Computed values

crystal  space group  functional  remark  result
Pt<sub>2</sub>PdNi<sub>3</sub>  #156  EAM (force field)  -  unit cell volume 78.38 Å³; number of atoms in the cell 6
SnSi3O8  Immm  rigid-ion Morse (force field)  -  conventional cell volume 222.0 Å³; number of formula units Z 2
Zr3AlN  Pm-3m  PBEsol  -  cell volume 86.11 Å³; number of formula units Z 1
lithium phosphide  #225  r2SCAN  -  cell volume V 209.1 Å³; number of formula units Z 4
MgIrRuNiC  Pmmm  r²SCAN+rVV10  -  unit cell volume (Z = 1) 61.64 Å³
HgAl<sub>2</sub>SeTe<sub>3</sub>  #1  PET-OMat-S (machine-learned potential)  -  cell volume V (Z = 1) 224.7 Å³; volume per atom 32.11 Å³
FePt  Pm-3m  PBEsol  not the ground state  conventional cell volume (2 atoms) 27.32 Å³; volume per atom 13.66 Å³
Sc<sub>3</sub>IrRuTl  #139  r²SCAN+SOC  -  unit cell volume (24 atoms) 444.8 Å³
RbCd5  P6/mmm  r2SCAN  -  unit cell volume (6 atoms) 164.3 Å³
CdI2-type silicon disulfide  -  SevenNet-0+D3(BJ) (machine-learned potential)  -  conventional cell volume (3 atoms) 54.84 Å³; volume per atom 18.28 Å³
Ta<sub>24</sub>W<sub>7</sub>Cu  #225  r2SCAN  -  unit cell volume 2209 Å³; number of atoms in the cell 128
MgSbAlTe<sub>4</sub>  #82  PET-OMAD-S (machine-learned potential)  -  conventional cell volume 461.2 Å³; number of formula units Z 2
HfCuGa  P63/mmc  r²SCAN+SOC  -  volume of the unit cell 95.67 Å³; number of atoms in the cell 6; volume per atom 15.95 Å³
PbSnS<sub>2</sub>  #38  PBEsol  -  unit cell volume (Z = 2) 192.3 Å³
vacancy-ordered double perovskite cesium hexabromostannate  #225  LDA  -  unit-cell volume 1156 Å³; number of formula units Z 4; volume per atom 32.10 Å³
CoNi<sub>3</sub>  #12  MACE-MPA-0 (machine-learned potential)  -  unit cell volume 87.56 Å³; number of atoms in the cell 8
MgVPd<sub>2</sub>  #123  r2SCAN  -  volume of the conventional unit cell 58.97 Å³; number of formula units Z 1
K2NiF4-type SrLaCoO<sub>4</sub>  #107  r²SCAN+U  -  unit cell volume (14 atoms) 177.8 Å³
Cu<sub>2</sub>In  #139  r2SCAN  -  cell volume 88.42 Å³; number of formula units Z 2
In<sub>2</sub>Al<sub>5</sub>Sb<sub>4</sub>As<sub>3</sub>  #160  MACE-MPA-0 (machine-learned potential)  -  unit-cell volume (hexagonal axes) 1206 Å³; number of formula units Z 3; volume per atom 28.71 Å³
Sr<sub>4</sub>Te<sub>3</sub>  #166  r2SCAN  -  volume of the unit cell (hexagonal axes, 21 atoms) 870.9 Å³
corundum-type vanadium(III) oxide  #167  PET-OMat-S (machine-learned potential)  -  conventional cell volume (hexagonal axes, Z = 6) 321.6 Å³
ZnIn<sub>2</sub>Po<sub>4</sub>  #82  r²SCAN+rVV10  -  conventional cell volume 504.3 Å³; number of atoms in the cell 14
PbCuO(OH)5  P1  r²SCAN+rVV10  -  cell volume V 112.1 Å³; number of formula units Z 1